First-principles data

r²SCAN gives As3AuNi4Y2 (P-4m2) a resistivity times mean free path along worst axis of 25.7 ×10⁻¹⁶ Ω m². r²SCAN gives Al5Cu5Eu2 (Pmmm) a resistivity times mean free path along worst axis of 18.8 ×10⁻¹⁶ Ω m². r²SCAN predicts that Sr2Pd6CuGe (C2/m) has a resistivity times mean free path along worst axis of 25.4 ×10⁻¹⁶ Ω m². r2SCAN+rVV10 predicts that CsCuSbSe3 (P2_1/m) has a resistivity times mean free path along worst axis of 448 ×10⁻¹⁶ Ω m². r²SCAN gives Ni4PdPt3 (P4/mmm) a resistivity times mean free path along worst axis of 7.85 ×10⁻¹⁶ Ω m² and a spin polarisation of current of 10 %. r²SCAN gives Co4IrNi15 (P4/mmm) a resistivity times mean free path along worst axis of 10.6 ×10⁻¹⁶ Ω m² and a spin polarisation of current of 53 %. r2SCAN+rVV10 gives Ta4MoSe10 (Cm) a resistivity times mean free path along worst axis of 142 ×10⁻¹⁶ Ω m² and a spin polarisation of current of 59 %. r²SCAN gives Ca3Ga2La (Pmc2_1) a resistivity times mean free path along worst axis of 41.8 ×10⁻¹⁶ Ω m². r²SCAN gives Sb2ZnZr5 (I4/mcm) a resistivity times mean free path along worst axis of 36.5 ×10⁻¹⁶ Ω m². r²SCAN gives Pd5S2 (C2/c) a resistivity times mean free path along worst axis of 29.2 ×10⁻¹⁶ Ω m². r²SCAN gives AlAu6Pd (Amm2) a resistivity times mean free path along worst axis of 14.3 ×10⁻¹⁶ Ω m². r²SCAN predicts that MnNi4Si (C2/m) has a resistivity times mean free path along worst axis of 26.1 ×10⁻¹⁶ Ω m². r²SCAN predicts that Au3Ba2Cu (Fmmm) has a resistivity times mean free path along worst axis of 37.5 ×10⁻¹⁶ Ω m². r2SCAN+rVV10 gives GeSc4Te4 (C2/m) a resistivity times mean free path along worst axis of 161 ×10⁻¹⁶ Ω m². r²SCAN predicts that MnRu6Ta5 (Immm) has a resistivity times mean free path along worst axis of 15.7 ×10⁻¹⁶ Ω m² and a spin polarisation of current of -18 %. r²SCAN predicts that CaMnB4 (Pbam) has a resistivity times mean free path along worst axis of 67.9 ×10⁻¹⁶ Ω m². r²SCAN gives Mo3Ti (P2_1/m) a resistivity times mean free path along worst axis of 12.7 ×10⁻¹⁶ Ω m². r²SCAN predicts that Sc5Rh3 (Cmmm) has a resistivity times mean free path along worst axis of 38.4 ×10⁻¹⁶ Ω m². r2SCAN+U gives Fe2O12P3 (R-3c) a resistivity times mean free path along worst axis of 592 ×10⁻¹⁶ Ω m² and a spin polarisation of current of -100 %. r²SCAN gives BeCdZr (Cmcm) a resistivity times mean free path along worst axis of 65.2 ×10⁻¹⁶ Ω m². r²SCAN predicts that AuGa2Sc (P4/mmm) has a resistivity times mean free path along worst axis of 11.8 ×10⁻¹⁶ Ω m². r²SCAN gives Ge6HfMn4 (Fmm2) a resistivity times mean free path along worst axis of 40.4 ×10⁻¹⁶ Ω m². r²SCAN predicts that GeNSc2 (R-3m) has a resistivity times mean free path along worst axis of 49.8 ×10⁻¹⁶ Ω m². r²SCAN gives ordered Ta0.8Nb0.2Ir (P4/mmm) a resistivity times mean free path along worst axis of 8.99 ×10⁻¹⁶ Ω m².